When the Co_Zn defect in ZnSeO3 [Pnma, orthorhombic] is calculated with r²SCAN with HSE06 band edges, the ZPL energy for hole capture by the -1 charge state is 3.80 eV, the lattice relaxation energy for hole capture by the -1 charge state is 0.66 eV, the average phonon energy ⟨ħω⟩ for hole trapping at a defect of charge -1 is 59 meV, the lower bound on the electron–phonon coupling strength (Huang–Rhys S) for hole capture at defect charge -1 is 11.2, the classical barrier for nonradiative hole capture in charge state -1 is 3.74 eV and the emission maximum assuming radiative hole capture by a center of charge -1 is 3.14 eV.